{"formula": "Br7 K3 Mg2", "sg": "Cmmm, #65", "xc": "r²SCAN+rVV10", "convex hull distance ΔE_hull [meV atom⁻¹]": 68, "cohesive energy of the solid [eV per atom]": 3.19, "calculated density [g/cc]": 3.30}
{"formula": "film of Co(0001) on NaF(001)", "xc": "r²SCAN+rVV10", "remark": "this method failed a lab check: a work of adhesion's change between two substrates", "W_sep [J m-2]": 0.40, "work of adhesion (lesser of the work of separation and twice the metal surface energy) [J m-2]": 0.40, "contact angle [°]": 147}
{"formula": "Na2 Ni1 Rh2 S6", "sg": "C2/m, #12", "xc": "DFT (r2SCAN)", "3d orbital population per Ni atom (occupied states)": 8.4, "occupied Ni 3d band centre relative to the VBM [eV]": -2.66, "4d orbital population per Rh atom (occupied states)": 7.8, "occupied Rh 4d band centre relative to the VBM [eV]": -2.35, "3p orbital population per S atom (occupied states)": 4.6, "occupied S 3p band centre relative to the VBM [eV]": -3.12}
{"formula": "O5 Pt3 Rh1", "sg": "P42/m, #84", "xc": "r²SCAN+rVV10", "calculated density [g/cc]": 11.51, "signed distance to the hull of all other phases (positive above) [meV atom⁻¹]": 65, "cohesive energy of the solid [eV per atom]": 4.89, "N(EF) [per eV per atom]": 0.27}